Computed values

Task: estimate the TM result for La₆Sb₃Se₂S in C2/m, no. 12.
Answer: near-Fermi-level density of states (DOS, window half-width ≈ 0.4 eV) 0.436 states/eV per atom

Q: What does rev-vdW-DF2 give for a Ge-for-C substitution (Ge_{C}) in Ta₃AlC₂ in P6₃/mmc, no. 194 (sublattice concentration 1/16)?
A: The near-Fermi-level density of states (DOS, window half-width ≈ 0.4 eV) is 0.227 states/eV per atom.

Task: estimate the r2SCAN+rVV10 result for V substituting for Hf in HfCrSi in Pnma (1 in 8).
Answer: near-Fermi-level density of states (DOS, window half-width ≈ 0.4 eV) 0.618 states/eV per atom

Task: estimate the vdW-DF-cx result for a neutral Zn monovacancy (V_{Zn}) (site 4 of 4) in LaAg₄Zn₈ in C2/m, no. 12 (supercell size: 26 atoms).
Answer: near-Fermi-level density of states (DOS, window half-width ≈ 0.4 eV) 0.411 states/eV per atom